| Compound | Symmetry | Case | Theory | Result |
|---|---|---|---|---|
| FeO2I | C2/m, no. 12 | - | optPBE-vdW | magnetization M 0.00 μB per atom |
| K3Ba3IrO8 | R-3m | - | DFT-r2SCAN | N(EF) with SOC 0.57 per eV per atom |
| Ga2Al3BN6 | R3, no. 146 | - | HSE06+BSE | BSE refractive index at 589 nm 2.346 |
| Na2TiOS2 | P21/c, no. 14 | T = 300 K | DFT-r2SCAN | third-order anharmonic force in classically sampled thermal configurations as a percent of the harmonic force 18; Γ_4ph as a percentage of Γ_total for heat-carrying phonons 18; 100 × κC/(κP + κC) 13 |
| PbSnO3/KTaO3 on KNb0.5Sb0.5O3(001) | - | - | a dielectric-dependent hybrid + spin-orbit coupling | valence band lineup (PbSnO3 measured from KTaO3) 0.626 eV; calculated Eg(PbSnO3) 3.18 eV; calculated Eg(KTaO3) 3.78 eV |
| Ag2CdSiS4 | I-42m, no. 121 | - | optPBE-vdW | directionally averaged hole effective mass (harmonic mean) 0.973 m_e |
| CoRh4Ga5 | P4/mmm, no. 123 | - | DFT-r2SCAN | plasma energy 4.28 eV; root-mean-square Fermi velocity 5.98 ×10⁵ m/s; ρ0λ product 18.0 ×10⁻¹⁶ Ω m²; minimum plasma frequency 3.34 eV; largest intraband plasma frequency 4.68 eV; ρλ product along the best axis 15.0 ×10⁻¹⁶ Ω m² |
| LaCo2Al | R-3m, no. 166 | - | AM05+SOC | magnetization M 0.36 μB per atom |
| LaMg6In2 | P4/mmm, no. 123 | - | DFT-r2SCAN | abs(CQ) for In 115 MHz; maximum indium nuclear quadrupole resonance (NQR) frequency 19.1 MHz |
| Sr2Au2Bi | Immm, no. 71 | - | r2SCAN+rVV10 | optical reflectivity R at 450 nm 51 %; optical reflectivity R at 550 nm 56 %; optical reflectivity R at 633 nm 52 %; optical reflectivity R at 650 nm 51 % |
| cubic perovskite caesium calcium chloride | Pm-3m, no. 221 | - | optB88-vdW | V/N 31.0 Å^3/atom |
| Sc3S4 | C2/m, no. 12 | - | PET-OMat-S (machine-learned potential) | V/N 20.3 Å^3/atom |
| Mo2NiRh6 | C2/m | - | DFT-r2SCAN | plasma energy 3.71 eV; root-mean-square Fermi velocity 2.76 ×10⁵ m/s; ρ0λ product 11.2 ×10⁻¹⁶ Ω m²; minimum plasma frequency 3.52 eV; largest intraband plasma frequency 3.88 eV; ρλ product along the best axis 9.79 ×10⁻¹⁶ Ω m² |
| CoFeF4 | P21/c, no. 14 | T = 300 K | r2SCAN+U | lattice heat conductivity 8.6 W m-1 K-1; isotopically pure κph 8.6 W m-1 K-1; lattice thermal conductivity at a crystallite size of 100 nm 6.7 W m-1 K-1; thermal diffusivity due to phonons 2.9 mm²/s; constant-volume heat capacity 2.98 MJ/(m³ K); anharmonic linewidth/frequency (heat-capacity-weighted, %) 2.5 |
| Mo4Ni3 | P6/mmm, no. 191 | - | DFT-r2SCAN | formation enthalpy 0.05 eV atom⁻¹ |
| BaAgFeF7 | Cc, no. 9 | - | r2SCAN+U | maximum sphere-projected spin moment 4.03 μB; altermagnetic stabilisation energy, min E_other − min EAM -3.4 meV per magnetic atom |
| PdSnTe4 | P2/m, no. 10 | - | r2SCAN+rVV10 | ρλ product along the least favorable axis 21.7 ×10⁻¹⁶ Ω m² |
| TaNbSi4 | C2/m, no. 12 | - | DFT-r2SCAN | N(EF) with SOC 0.27 per eV per atom; cohesive energy with SOC 5.81 eV atom⁻¹ |
| P-4m2 AlGaAs2(001) [zincblende (100)] on Pa-3 PtP2(100) | - | - | r2SCAN+rVV10 with HSE06 band edges | conduction band lineup (AlGaAs2 measured from PtP2) -0.47 eV |
| LiTa3Rh4Sb4 | I-42m, no. 121 | - | DFT-r2SCAN | dNN(Rh–Sb) 2.60 Å; dNN(Ta–Rh) 2.60 Å; dNN(Li–Rh) 2.82 Å |
| Y4GeTe4 | C2/m, no. 12 | - | r2SCAN+rVV10 | mean Y Bader volume 16.4 Å³; mean Ge Bader volume 36.9 Å³; mean Te Bader volume 44.3 Å³ |
| Cu3AlS4 | I-42m, no. 121 | - | DFT-r2SCAN | density 4.01 g/cm³; energy relative to competing phases 11 meV atom⁻¹; E_coh per atom 4.02 eV atom⁻¹; DOS at the Fermi level 0.80 per eV per atom |
| CaZn2As2 | P-3m1 | As vacancy, in the growth that favours it most | r2SCAN with HSE06 band edges | defect formation energy at the valence band maximum (q = +2) 2.20 eV; defect formation energy at the valence band maximum (q = +1) 1.53 eV; defect formation energy at the valence band maximum (q = 0) 2.31 eV; defect formation energy at the valence band maximum (q = -1) 3.26 eV |
| ScRuZn | I4mm, no. 107 | - | DFT-r2SCAN | interband imaginary permittivity ε″ at 3 eV 21; interband imaginary permittivity ε″ at 5 eV 9.4 |